{"formula": "monoclinic Hf2ZrTi3N6", "sg": "C2/m", "xc": "r²SCAN", "unit cell volume (24 atoms) [Å³]": 256.0}
{"formula": "galenobismutite (PbBi2S4)", "xc": "r²SCAN+rVV10", "unit cell volume [Å³]": 699.7, "number of atoms in the cell": 28, "volume per atom [Å³]": 24.99}
{"formula": "trigonal HfZr2Ti3N6", "sg": "P3m1", "xc": "GGA-PBE", "cell volume [Å³]": 129.8, "number of atoms in the cell": 12, "volume per atom [Å³]": 10.82}
{"formula": "triclinic CuMgTe2Se2O10", "sg": "P-1", "xc": "r²SCAN+U+rVV10", "unit cell volume (16 atoms) [Å³]": 215.2}
{"formula": "tetragonal Th(SO4)(SeO4)", "sg": "I-4m2", "xc": "r²SCAN", "unit cell volume (22 atoms) [Å³]": 321.6, "volume per atom [Å³]": 14.62}
{"formula": "CuNb2Se6", "sg": "C2/m", "xc": "rVV10", "conventional cell volume [Å³]": 411.2, "number of formula units Z": 2}
{"formula": "tetragonal NbRuNiAl", "sg": "I-4m2", "xc": "r²SCAN+rVV10", "unit cell volume (8 atoms) [Å³]": 111.2}
{"formula": "monoclinic HfTiIr2Si4", "sg": "Pm", "xc": "PET-MAD-S 1.6 (machine-learned potential)", "cell volume [Å³]": 119.2, "number of formula units Z": 1}
{"formula": "tetragonal Cs2PbZnBr6", "sg": "P4/mmm", "xc": "GGA-PBEsol", "unit cell volume (Z = 1) [Å³]": 350.8}
{"formula": "monoclinic BiBrCl4", "sg": "C2/c", "xc": "r²SCAN+rVV10", "unit cell volume [Å³]": 768.2, "number of atoms in the cell": 24}
{"formula": "PtCuIn4", "sg": "P4/mmm", "xc": "r²SCAN", "unit cell volume [Å³]": 128.3, "number of formula units Z": 1, "volume per atom [Å³]": 21.38}
{"formula": "tetragonal Ti3HfCN3", "sg": "I4mm", "xc": "GGA-PBEsol", "volume of the conventional unit cell [Å³]": 160.8, "number of formula units Z": 2, "volume per atom [Å³]": 10.05}
{"formula": "RbMgAuTe2", "sg": "Cmme", "xc": "MACE-MPA-0 (machine-learned potential)", "conventional cell volume (Z = 4) [Å³]": 714.4}
{"formula": "monoclinic LiSeAsO", "sg": "Cm", "xc": "optPBE-vdW", "unit-cell volume (Z = 2) [Å³]": 156.1}
{"formula": "rhombohedral LiLaSe2", "sg": "R-3m", "xc": "HSE", "unit cell volume (hexagonal axes) [Å³]": 310.3, "number of formula units Z": 3}
{"formula": "rhombohedral ordered PbS0.8Te0.2", "sg": "R-3m", "xc": "GGA-PBEsol", "unit cell volume (hexagonal axes, 30 atoms) [Å³]": 812.9}